| Compound | Space group | Method | Result |
|---|---|---|---|
| Pd2HfSi | Cmcm | DFT-r2SCAN | distance to the convex hull 77 meV/atom; E_coh 5.64 eV/atom; total density of states (TDOS) at EF 0.56 per eV per atom; band-structure Sommerfeld coefficient γ_band 5.32 mJ/(mol K²); density 11.03 g/cc; SOC-corrected formation energy -0.830 eV/atom |
| Sc4GeAsS2 | No. 10 | DFT-r2SCAN | distance to the convex hull 10 meV/atom; E_coh 5.31 eV/atom; total density of states (TDOS) at EF 0.23 per eV per atom; band-structure Sommerfeld coefficient γ_band 4.40 mJ/(mol K²); density 4.20 g/cc |